First-principles data

TiW6Re3 (R-3m) / r²SCAN / unit-cell volume (hexagonal axes, Z = 6): 930.0 Å³
C<sub>18</sub>H<sub>6</sub>Br<sub>2</sub>Cl<sub>6</sub>N (P-1, No. 2) / r²SCAN+rVV10 / unit-cell volume (66 atoms): 976.8 Å³
ZrHfSi<sub>2</sub>As<sub>2</sub> (P4mm, No. 99) / HSE12s / unit-cell volume: 106.5 Å³ / number of atoms in the cell: 6
CdZnGe<sub>2</sub>As<sub>4</sub> (P1, No. 1) / r²SCAN / unit-cell volume: 573.0 Å³ / number of formula units Z: 3
VSbO<sub>5</sub> (P-1, No. 2) / r²SCAN / unit-cell volume (Z = 2): 201.0 Å³
POF<sub>3</sub> (P-3m1, No. 164) / r²SCAN+rVV10 / unit-cell volume (Z = 2): 139.3 Å³
W<sub>2</sub>Ba<sub>2</sub>N<sub>5</sub> (C2/m, No. 12) / HSE06+D3 / unit-cell volume (18 atoms): 291.4 Å³ / volume per atom: 16.19 Å³
RbAsCl<sub>4</sub> (C2, No. 5) / GGA-PBEsol / unit-cell volume (Z = 2): 382.7 Å³
indium gallium aluminum sulfide In₂GaAlS₆ (R3) / PET-OMat-S (machine-learned potential) / unit-cell volume (hexagonal axes): 613.2 Å³ / number of formula units Z: 3 / volume per atom: 20.44 Å³
TiCrAs (P-62m) / r²SCAN / unit-cell volume (Z = 3): 134.3 Å³
AlGa<sub>3</sub>O<sub>6</sub> (Cm, No. 8) / MACE-MPA-0 (machine-learned potential) / unit-cell volume: 213.2 Å³ / number of formula units Z: 2
GeSi<sub>5</sub>C<sub>6</sub> (R3, No. 146) / r²SCAN / unit-cell volume (hexagonal axes, Z = 3): 381.2 Å³ / volume per atom: 10.59 Å³
Ce3Pd3Bi4 (I-43d) / GGA-PBE / unit-cell volume (40 atoms): 1020 Å³ / volume per atom: 25.51 Å³
NbSe<sub>2</sub> (Pa-3, No. 205) / rVV10 / unit-cell volume (Z = 4): 271.1 Å³ / volume per atom: 22.59 Å³
InSbTeSe<sub>2</sub> (R3m, No. 160) / r²SCAN / unit-cell volume (hexagonal axes): 435.0 Å³ / number of formula units Z: 3
WTa<sub>6</sub>Si (Pm-3, No. 200) / rev-vdW-DF2 / unit-cell volume: 136.8 Å³ / number of atoms in the cell: 8
CdZnRb<sub>2</sub>As<sub>2</sub> (P-4m2, No. 115) / GGA-PBEsol / unit-cell volume (6 atoms): 163.2 Å³
SrGe<sub>2</sub> (P-3m1, No. 164) / GGA-PBE / unit-cell volume: 78.11 Å³ / number of formula units Z: 1 / volume per atom: 26.04 Å³
ZnRh<sub>5</sub>Sc<sub>2</sub>Ge<sub>2</sub> (P4/mbm, No. 127) / r²SCAN / unit-cell volume: 308.8 Å³ / number of formula units Z: 2
ZnBa<sub>2</sub>GeN (P2<sub>1</sub>/m, No. 11) / r²SCAN+rVV10 / unit-cell volume: 263.8 Å³ / number of atoms in the cell: 10
In4NAs3 (Pmm2) / PET-MAD-S 1.6 (machine-learned potential) / unit-cell volume: 196.3 Å³ / number of atoms in the cell: 8
Cd<sub>3</sub>Pd (Pm-3m, No. 221) / GGA-PBE / unit-cell volume: 76.52 Å³ / number of formula units Z: 1
La4InSbSe2 (P2/m) / HISS / unit-cell volume: 254.5 Å³ / number of formula units Z: 1
NaCl-type BaSe / r²SCAN0 / unit-cell volume (Z = 4): 292.4 Å³
SbTeS (C2/m, No. 12) / PET-OMAD-S (machine-learned potential) (remark: doubtful: it relaxed to a cell whose proportions differ from the given one's by over 8%) / unit-cell volume (12 atoms): 327.2 Å³
Sb<sub>7</sub>AsO<sub>12</sub> (R3m, No. 160) / r²SCAN / unit-cell volume (hexagonal axes, Z = 3): 1077 Å³
AlLu<sub>2</sub> (I4/mcm, No. 140) / r²SCAN+rVV10 / unit-cell volume: 303.6 Å³ / number of formula units Z: 4
RePdCl<sub>6</sub> (P2<sub>1</sub>/c, No. 14) / r²SCAN+rVV10 / unit-cell volume: 376.6 Å³ / number of atoms in the cell: 16
Mo<sub>3</sub>Se<sub>2</sub>Te<sub>4</sub> (P3m1, No. 156) / rev-vdW-DF2 / unit-cell volume: 219.7 Å³ / number of atoms in the cell: 9
Pt<sub>6</sub>Pd<sub>5</sub>Fe (Cmmm, No. 65) / r²SCAN / unit-cell volume (24 atoms): 357.8 Å³ / volume per atom: 14.91 Å³
CoFe<sub>8</sub> (I4/mmm, No. 139) / PET-OMat-S (machine-learned potential) / unit-cell volume (Z = 2): 206.8 Å³ / volume per atom: 11.49 Å³
TaFeO<sub>4</sub> (P2/c, No. 13) / GGA-PBE / unit-cell volume: 151.9 Å³ / number of formula units Z: 2